| Compound | Symmetry | Method | Result |
|---|---|---|---|
| TiSi<sub>2</sub> | Fm-3m | vdW-DF-cx | cell volume (Z = 4) 211.0 Å³ |
| simple cubic Bi | - | AM05 | unit cell volume (1 atom) 33.64 Å³ |
| Al<sub>2</sub>NP | Pmn2<sub>1</sub> | DFT-HSE06 | cell volume 116.5 Å³; number of formula units Z 2; volume per atom 14.56 Å³ |
| Ti<sub>2</sub>VIr | Fm-3m | MACE-MPA-0 (machine-learned potential) | cell volume (Z = 4) 233.2 Å³; volume per atom 14.58 Å³ |
| SmCr2Cu2Al | P6/mmm | DFT-PBE | unit cell volume 306.5 Å³; number of atoms in the cell 18 |
| ScGaSi2O7 | C2 | DFT-PBEsol | volume of the unit cell 239.4 Å³; number of atoms in the cell 22; volume per atom 10.88 Å³ |
| Ti<sub>6</sub>GaSi | P-6m2 | MS2 | unit cell volume 125.2 Å³; number of atoms in the cell 8 |
| ZrPdIn<sub>2</sub> | P4/mmm | PET-OMat-S (machine-learned potential) | unit cell volume 80.24 Å³; number of formula units Z 1; volume per atom 20.06 Å³ |
| AlB<sub>3</sub>N<sub>4</sub> | P-43m | DFT (LDA) | conventional cell volume (8 atoms) 54.68 Å³ |
| rock-salt InP | Fm-3m | r2SCAN+rVV10 | unit-cell volume 164.4 Å³; number of atoms in the cell 8; volume per atom 20.55 Å³ |
| defect chalcopyrite ZnGa<sub>2</sub>S<sub>4</sub> | - | MACE-MPA-0+D3(BJ) (machine-learned potential) | unit-cell volume (14 atoms) 292.0 Å³ |
| Y<sub>2</sub>Pd<sub>3</sub>PtGa<sub>4</sub> | P-4m2 | DFT-r2SCAN | cell volume 182.3 Å³; number of atoms in the cell 10 |
| alamosite (PbSiO<sub>3</sub>) | - | DFT-HSE06 | unit cell volume 919.2 Å³; number of atoms in the cell 60 |
| VWRhPd | Pmmm | MACE-MPA-0 (machine-learned potential) | volume of the conventional unit cell (Z = 1) 58.12 Å³ |
| Pb<sub>2</sub>ZrTiO<sub>6</sub> | R3m | MACE-MPA-0 (machine-learned potential) | unit cell volume (hexagonal axes, 30 atoms) 421.7 Å³ |
| Ca<sub>3</sub>Mg<sub>2</sub>Cu<sub>4</sub> | C2/m | DFT-r2SCAN | volume of the unit cell (18 atoms) 395.1 Å³ |
| BaHfS<sub>3</sub> | R-3 | MACE-MPA-0 (machine-learned potential) | cell volume V (hexagonal axes) 819.4 Å³; number of atoms in the cell 30 |
| Ti<sub>3</sub>MoSi<sub>2</sub> | Fmm2 | DFT-r2SCAN | unit-cell volume (Z = 4) 361.6 Å³ |
| Hf<sub>2</sub>Ti<sub>2</sub>SnS<sub>10</sub> | C2/m | r2SCAN+D3(BJ) | unit cell volume (Z = 2) 636.6 Å³ |
| Ag<sub>2</sub>ZnSiS<sub>3</sub>Se | Cm | MACE-MPA-0 (machine-learned potential) | conventional cell volume 357.2 Å³; number of formula units Z 2 |
| CaNiAsN | P4/nmm | DFT-HSE06 | unit cell volume 117.3 Å³; number of atoms in the cell 8; volume per atom 14.66 Å³ |
| W<sub>3</sub>As<sub>4</sub> | I4/mmm | DFT-HSE06 | unit cell volume (14 atoms) 219.8 Å³ |
| AgHg<sub>2</sub>InS<sub>4</sub> | Cm | HISS+SOC | volume of the unit cell 397.7 Å³; number of atoms in the cell 16 |
| AlIrO<sub>3</sub> | P2<sub>1</sub>/c | DFT-r2SCAN | unit cell volume (80 atoms) 787.2 Å³ |
| Sr<sub>8</sub>Ru<sub>4</sub>WTeO<sub>24</sub> | C2/m | DFT-r2SCAN | conventional cell volume (76 atoms) 976.6 Å³ |
| CoWF6 | R-3 | r2SCAN+U | unit cell volume (hexagonal axes) 317.8 Å³; number of formula units Z 3 |
| Sb<sub>2</sub>Te<sub>3</sub> | R-3m | PBE+D3(BJ) | unit cell volume (hexagonal axes, Z = 3) 472.4 Å³; volume per atom 31.49 Å³ |
| Zr<sub>2</sub>InN MAX phase | - | DFT (LDA) | unit cell volume (Z = 2) 134.0 Å³; volume per atom 16.75 Å³ |
| Cs<sub>5</sub>AgBr<sub>4</sub> | I4/mmm | PET-MAD-S 1.6 (machine-learned potential) | cell volume V (20 atoms) 991.5 Å³ |
| KFeF<sub>4</sub> | I4<sub>1</sub>/a | r2SCAN+U | volume of the unit cell (Z = 4) 377.0 Å³ |
| AuNbS3 | P21/m | rev-vdW-DF2 | cell volume (Z = 2) 210.9 Å³ |
| delta-Pd<sub>2</sub>Al<sub>3</sub> | P-3m1 | MACE-MPA-0 (machine-learned potential) | volume of the conventional unit cell (5 atoms) 80.91 Å³ |